Calculated properties

With VASP (PBEsol with hybrid band edges), we obtain for BP, doped with 10^19.6 cm⁻³ Be, grown at 1050 °C with anion share 0.5 and 10^−1 bar of hydrogen, annealed at 600 °C a log10 of the p-type carrier density in 1/cm³ of 19.59, an acceptor binding energy of 0.0792 eV and a dopant chemical potential relative to saturation of 0.447 eV.

Calculations on CuFeSe2 (I-42d) with r²SCAN+rVV10 yield a largest atomic magnetic moment of 3.41 Bohr magnetons and a magnetisation μ$_{0M}$ of 0.00 T.

With DFT (r2SCAN), we obtain for BaPtSi$_3$ (I4mm) a crystallographic density D$_x$ of 7.01 g/cc, a cohesive energy of 4.99 eV/atom and a DOS at E$_F$ of 0.33 per eV per atom.

With a learned potential, harmonic, on a structure that the potential relaxed and DFT didn't, we obtain for Re$_3$SnAs$_4$P$_2$ (I4/mmm) (element: Sn) a MLIP-predicted lowest ω$_{opt}$(Γ) (< 0 if imaginary) of 87 cm⁻¹, a highest Γ-point phonon frequency without LO-TO splitting (machine-learning potential) of 371 cm⁻¹, a MLIP-predicted frequency of the softest cell-doubling mode (negative for an unstable mode) of 69 cm⁻¹, an imaginary soft-mode frequency from an ML potential (most negative value, 0 if none) of 0 cm⁻¹, a highest phonon wavenumber calculated with a machine-learning force field of 371 cm⁻¹ and a mean phonon frequency ⟨ω⟩ (MLIP) of 211 cm⁻¹.